Calculated properties

When rhombohedral Al$_2$CuLi$_2$ (R$\bar{3}$m, #166) is calculated with DFT-r2SCAN, the unit cell volume (hexagonal axes, Z = 3) is 205.3 Å³ and the volume per atom is 13.69 Å³.

We ran PET-OMAD-S (machine-learned potential) on hexagonal GaAuZr$_4$N$_2$ (P$\bar{6}$m2, #187) and found that its unit cell volume is 126.9 Å³ and its number of formula units Z is 1.

We ran DFT (LDA) on orthorhombic NbTaN$_2$ (Imm2, #44) and found that its unit cell volume is 84.84 Å³ and its number of formula units Z is 2.

We ran HSEsol on chalcopyrite SnMgSb$_2$ and found that its unit cell volume (16 atoms) is 539.8 Å³ and its volume per atom is 33.74 Å³.

We ran DFT-PBE on orthorhombic MnCoFe$_2$ (Imm2, #44) (remark: doubtful) and found that its unit cell volume (8 atoms) is 82.49 Å³.

When hexagonal ZrZnN$_2$ (P6$_3$mc, #186) is calculated with r2SCAN+rVV10, the unit cell volume is 97.68 Å³ and the number of atoms in the cell is 8.

When tellurium-I is calculated with PBE+D2, the unit cell volume is 96.98 Å³, the number of atoms in the cell is 3 and the volume per atom is 32.33 Å³.

When fcc iridium (Fm$\bar{3}$m, #225) is calculated with DFT-PBE, the unit cell volume (4 atoms) is 57.84 Å³.